According to r2SCAN with HSE06 band edges, lithium incorporated on the zinc sublattice (Li_Zn) in As2O8SrZn2 [P21/c, no. 14] (atomic position 4e: 0.43, 0.07, 0.72) (remark: further charges may be stable) has a transition level above valence band (0/-1) of 1.85 eV and a transition level below conduction band (0/-1) of 3.22 eV.